{"compound": "Na₃VO₄·3H₂O", "space_group": "R3", "method": "r²SCAN", "energy spacing of the two uppermost valence bands [eV]": 0.00}
{"compound": "Na4LaSc3Se8", "space_group": "R-3m", "method": "r²SCAN", "energy spacing of the two uppermost valence bands [eV]": 0.00}
{"compound": "C₂₆H₃₀N₁₂O₈", "space_group": "P-1", "method": "r2SCAN+rVV10", "energy spacing of the two uppermost valence bands [eV]": 0.00}
{"compound": "CsRbAu2", "space_group": "Amm2", "method": "r²SCAN", "energy spacing of the two uppermost valence bands [eV]": 2.39}
{"compound": "KSbSeS", "space_group": "P-1", "method": "r2SCAN+rVV10", "energy spacing of the two uppermost valence bands [eV]": 0.37}
{"compound": "Hf₂Pd₂AlBi", "space_group": "I-42d", "method": "r²SCAN", "energy spacing of the two uppermost valence bands [eV]": 0.00}
{"compound": "Rb₂KPaO₄", "space_group": "P2/m", "method": "r²SCAN", "energy spacing of the two uppermost valence bands [eV]": 0.61}
{"compound": "CsPbSeF", "space_group": "R-3m", "method": "r2SCAN+rVV10", "energy spacing of the two uppermost valence bands [eV]": 0.01}
{"compound": "C₂₂H₃₀N₄O₂", "space_group": "P-1", "method": "r2SCAN+rVV10", "energy spacing of the two uppermost valence bands [eV]": 0.50}
{"compound": "Sb(CH₃)(N₃)₂", "space_group": "P-1", "method": "r2SCAN+rVV10", "energy spacing of the two uppermost valence bands [eV]": 0.58}
{"compound": "C₁₀H₂₂N₄O₁₀", "space_group": "C2", "method": "r2SCAN+rVV10", "energy spacing of the two uppermost valence bands [eV]": 0.13}
{"compound": "TlYBeF₆", "space_group": "P2₁/m", "method": "r²SCAN", "energy spacing of the two uppermost valence bands [eV]": 0.00}